With r2SCAN, we obtain for TaO2F (P3_121, No. 152) a Fröhlich coupling constant for electrons of 2.55, an E_b of the large electron polaron of 213.2 meV, a m_p* (large electron polaron) of 1.086 m_0, a ⟨ħω_LO⟩ of 81 meV, an electronic dielectric constant used for the polaron calculation of 3.73 and a static relative permittivity ε_s entering the polaron model of 23.3. With r2SCAN, we obtain for Be2AsN3 (Cmc2_1, No. 36) a Fröhlich coupling constant for electrons of 0.81, an E_b of the large electron polaron of 91.4 meV, a m_p* (large electron polaron) of 0.673 m_0, a hole Fröhlich coupling constant α of 1.29, a large-polaron binding energy E_p (holes) of 146.7 meV and a phonon-renormalized hole mass (Fröhlich polaron) of 1.811 m_0.